Calculated properties

According to r2SCAN+rVV10, a sheet of PdNb2S2Se4 [C2/m] (1 layer) has a cleavage energy E<sub>cl</sub> of 0.38 J m⁻².
According to r2SCAN, LN [Pnma, No. 62] has a crystal density of 4.83 g/cm3, a formation energy ΔE<sub>cp</sub> relative to the most competing phases of 84 meV per atom and a cohesive energy of 6.02 eV atom⁻¹. When LiNbO3 (point group 3m, R3c) is measured, the density is 4.7 g/cm³ (single crystal).
At the r2SCAN level, ScVP [Pnma, No. 62] (remark: the magnetic order is undecided) shows a maximum on-site magnetic moment of 0.35 Bohr magnetons, a J<sub>s</sub> of 0.00 T, a modulus of the electron spin polarization P(E<sub>F</sub>) of 0.00 % and an energy advantage of parallel spin alignment over the best alternative arrangement of 0.0 meV per magnetic atom.
According to r2SCAN, Mo<sub>2</sub>Ni<sub>5</sub>Pt<sub>2</sub> [C2/m, No. 12] has a bare Drude plasma energy of 2.91 eV, a minimum unscreened plasma energy over polarizations of 2.29 eV, a lowest bulk plasmon energy of 21.59 eV, a quasi-static Q<sub>LSPR</sub> (−ε<sub>1</sub>/ε<sub>2</sub>) at 633 nm of 0.10, a solar energy absorption of an opaque layer of 32 % and a visible light transmittance of a 10 nm film of 9 %.
At the r2SCAN+rVV10 level, C2/m TaAs2(100) on Pnma YF3(101) shows a shortest interatomic distance across the interface of 2.08 Å and an interfacial dipole of 0.348 eV.
At the r2SCAN+rVV10 shifted to the HSE06 gap level, C16H20MnN6O8 [P-1] shows a n<sub>∞</sub> of 1.78, a high-frequency dielectric constant ε<sub>∞</sub> of 3.16, a real refractive index (589 nm) of 1.82, a birefringence in the long-wavelength limit of 0.408, a Δn(589 nm) of 0.457 and an Abbe coefficient of 22.
At the r2SCAN level, CaCuO<sub>2</sub> [Cmmm, No. 65] shows an average Ca Bader charge of 1.57 e, an average Cu Bader charge of 1.00 e and an average O Bader charge of -1.28 e.
At the DD-RSH-CAM level, an oxygen vacancy (V<sub>O</sub>) in sodium metaphosphate [P-1, No. 2] (2i position, fractional coordinates 0.13, 0.73, 0.51) (remark: further charges may be stable) shows a (2+/0) charge transition level above the VBM of 5.00 eV and a (2+/0) charge transition level below the CBM of 5.43 eV.